Computed values

Within r2SCAN+rVV10, C30H32N6NiO4P2S4 (P-1) is found to have an average Bader volume of N of 14.0 Å3, an average Bader volume of H of 6.5 Å3, an average Bader volume of Ni of 10.2 Å3, an average Bader volume of C of 10.0 Å3, an average Bader volume of P of 6.5 Å3 and an average Bader volume of O of 14.9 Å3.
Within DFT (LDA), ordered Ca2AsCl0.5I0.5 (R-3m) is found to have a harmonic average of the effective mass of holes over crystal directions of 0.537 m_e, an arithmetic mean of the Voigt and Reuss shear moduli of 24.42 GPa, a Hill-averaged Young's modulus of 60.58 GPa, a C11 of 79.29 GPa and a C12 of 24.07 GPa.
La6InGa5 (Immm) was studied in DFT (r2SCAN), where its R(450 nm) equals 62 %, its R(550 nm) equals 64 %, its R(633 nm) equals 58 % and its R(650 nm) equals 59 %.
lead erbium copper selenide (PbErCuSe3) (Pnma) was studied in DFT (r2SCAN), where its rms vibrational amplitude of lead along a single axis at T = 298 K equals 0.177 Å, its rms vibrational amplitude of erbium along a single axis at T = 298 K equals 0.097 Å, its rms vibrational amplitude of copper along a single axis at T = 298 K equals 0.130 Å and its rms vibrational amplitude of selenium along a single axis at T = 298 K equals 0.100 Å.
Within DFT (r2SCAN), Ca2Pd4AuSn3 intermetallic (P-4m2) is found to have an interband contribution to ε2 at 3 eV of 6.3 and an interband contribution to ε2 at 5 eV of 5.2.
Within DFT (r2SCAN), Ni3PtGa3Al intermetallic (R3) is found to have a shear modulus G of 70.0 GPa, a Young modulus of 185 GPa, a Poisson ratio of 0.32, a calculated density of 9.75 g/cc, a bulk modulus (K) of 172 GPa and a universal anisotropy index A^U of 0.06.
Within r2SCAN+rVV10 and r2SCAN, Ba5OSe4 (I4) is found to have a stiffness matrix element C16 of -8.0 GPa.
yttrium palladium arsenide (Y3Pd4As4) (Immm) was studied in DFT (r2SCAN), where its mean Bader effective charge QB of Y equals 1.76 e, its mean Bader effective charge QB of Pd equals -0.46 e and its mean Bader effective charge QB of As equals -0.86 e.